## intermetallic Ca6IrAg5 (Cmmm)
r2SCAN meta-GGA results
remark: metallic, and in good metals electrons carry most of the heat
Pugh's ratio B/G: 2.65
longitudinal wave speed cL: 3.47 km/s
shear wave velocity: 1.74 km/s
mean sound speed: 1.95 km/s
Debye temperature: 202 K
minimum lattice thermal conductivity κ_min: 0.47 W/(m K)

## niobium nickel germanide NbNiGe (I4/mmm)
r2SCAN meta-GGA results
Re(ε) at 633 nm: 6.1
optical dielectric constant (imaginary part, 633 nm): 25

## Pd3Te2 (Cmcm), (100) surface, 5.8 Å film
BEEF-vdW results
workfunction: 4.8 eV

## barium aluminum silicide Ba5Al5Si (P-6m2), (0001)-oriented surface, outermost layer BaSi, subsurface Ba and, on the other side, outermost layer Ba, subsurface BaAl
r2SCAN meta-GGA results
average surface formation energy: 0.48 J/m2
average isotropic surface stress (positive = tensile): 0.4 N/m

## intermetallic Mn4Al5 (C2/m)
r2SCAN meta-GGA results
bulk modulus K: 99 GPa

## Zr3Ir2CuAl3 (P-62m)
r2SCAN meta-GGA results
mean atomic volume: 17 Å³/atom

## YScH2Br4 (P-6m2)
r2SCAN+rVV10 results
energy above hull (E_hull): 17 meV/atom
atomization energy per atom: 4.02 eV per atom
density ρ: 4.57 g/cc

## m-LaVO4
r2SCAN meta-GGA results
rms displacement of La along the a axis at 298 K: 0.080 Å
√⟨u_b²⟩ of La at 298 K: 0.076 Å
298 K rms displacement ⟨u_c²⟩^(1/2) of lanthanum atoms: 0.079 Å
rms displacement of V along the a axis at 298 K: 0.068 Å
√⟨u_b²⟩ of V at 298 K: 0.074 Å
298 K rms displacement ⟨u_c²⟩^(1/2) of vanadium atoms: 0.074 Å

## CsAgTeF6 (P1)
r2SCAN meta-GGA results
Te-site Vzz: -33.9 ×10²¹ V/m²
asymmetry parameter of the electric field gradient at Te: 0.16

## Cs2S2O6 (P63mc)
r2SCAN meta-GGA results
pressure derivative of the band gap: 94.2 meV/GPa
calculated bandgap volume deformation potential αV: -1.23 eV
calculated slope of the minimum direct gap vs. ln(V/V0): -1.23 eV
K: 13.1 GPa
measured: Cs2S2O6 (hexagonal): bulk modulus 14.97 GPa (293 K, adiabatic, Hill average of single-crystal constants, optical)

## (100)-oriented CdGaNO surface (Pca21), slab thickness = 11.6 Å
r2SCAN meta-GGA results
surface electron affinity: 4.5 eV

## bismuth selenide BiSe2 (P-1), at p = 2 GPa
DFT-LDA results
calculated band-gap energy: 0.2 eV

## AgCo2BO4 (I-42m)
LAK results
remark: not the ground state
calculated band-gap energy: 1.0 eV

## potassium lanthanum telluride KLa5Te8 (I-4)
r2SCAN+rVV10 results
K-site Vzz: 0.78 ×10²¹ V/m²
asymmetry parameter of the electric field gradient at K: 0.00
magnitude of the K quadrupole coupling constant: 1.13 MHz
max. NQR freq. (K): 0.566 MHz

## CsLa3Te4 (R-3m), (0001) surface
r2SCAN+rVV10 results
surface energy γ: 0.4 J/m2

## CaNiSbO(PO4)2 (Pnma)
HSE06 hybrid DFT results
calculated smallest direct band-gap energy Eg,dir: 2.31 eV
calculated band gap with SOC: 0.64 eV

## Y3Sc2InN6 (C2/m)
GGA-PBEsol results
bulk modulus K: 180 GPa

## intermetallic CaAgGa (P-6m2)
r2SCAN meta-GGA results
Ca 3d partial density of states at the Fermi level per eV per Ca atom: 0.36
Ag 4d partial density of states at the Fermi level per eV per Ag atom: 0.059
Ga 4s partial density of states at the Fermi level per eV per Ga atom: 0.037
Ga 4p partial density of states at the Fermi level per eV per Ga atom: 0.82

## strontium tin tungsten oxide Sr2SnWO6 (P-1)
r2SCAN+rVV10 results
calculated smallest direct band-gap energy Eg,dir: 1.97 eV

## intermetallic SrCaPt3Zn (R3m)
HSE06 hybrid DFT results
stiffness matrix element C33: 185.5 GPa
stiffness matrix element C44: 31.20 GPa
Poisson's ratio νH in the Hill approximation: 0.309
speed of sound (longitudinal, polycrystalline): 3.913 km/s
transverse sound velocity vt of the polycrystalline aggregate: 2.057 km/s
θD from elastic constants: 255.5 K

## intermetallic Zn2GaSn (I-42d)
r2SCAN meta-GGA results
formation energy per atom: 0.1 eV per atom

## LaMoN3 (P21/m), -2% biaxial strain in the (001) plane
CHGNet 0.3.0 (machine-learned potential) results
mean atomic volume: 17 Å³/atom

## GaGeO3 (P-31m)
a thermal average over PBEsol's bands (fitted to HSE06's) results
electron conductivity mass m*c from the HSE06 band structure: 0.304 mₑ

## RhPdPtSb (P4/nmm)
r2SCAN meta-GGA results
DOS at EF with SOC: 0.37 per eV per atom

## BiCuO3 (P21/c)
r2SCAN meta-GGA results
hole effective mass at 2 degrees from the direction perpendicular to the bc plane: 0.85 mₑ
hole effective mass at 2° from the c axis: 2.4 mₑ
mh* along b: 3.4 mₑ

## Ga7AlTe2Se6 (P3m1), [1-100] axis strained uniaxially by -2%
HSE06+D3(BJ) results
calculated band-gap energy: 1.4 eV

## intermetallic Sc4Ru5In (P4/mmm)
r2SCAN meta-GGA results
absorption cross section per unit volume of a small sphere in water from 400 to 700 nm: 16 μm²/μm³
absorption cross section per unit volume of a small sphere in water from 700 to 1350 nm: 8.2 μm²/μm³

## interface of In0.8125Ga0.1875As0.375P0.625 with InxGa1−xAs (x = 0.375), coherently strained to (001)-oriented InP
HSE06 + spin-orbit coupling results
ΔEc (In0.375Ga0.625As relative to In0.8125Ga0.1875As0.375P0.625): -0.172 eV
ΔEv (In0.8125Ga0.1875As0.375P0.625 relative to In0.375Ga0.625As): -0.281 eV
calculated band gap Eg of In0.8125Ga0.1875As0.375P0.625: 1.055 eV
calculated band gap Eg of In0.375Ga0.625As: 0.602 eV

## rhombohedral perovskite LaCuO3
r2SCAN shifted to the HSE06 gap results
ordinary refractive index at 589 nm: 4.55
refractive index n in the crystallographic c direction at λ = 589 nm: 4.43

## intermetallic Hf2Cd (I4/mmm), in the Hf2Sb lattice
rMS-RPBEl results
calculated band-gap energy: 0.0 eV

## Y2CoRh3B4C2 (C222)
GGA-PBEsol results
formation energy per atom: -0.6 eV per atom

## Ta2NbAsB2 (Amm2)
GGA-PBEsol results
mean atomic volume: 14 Å³/atom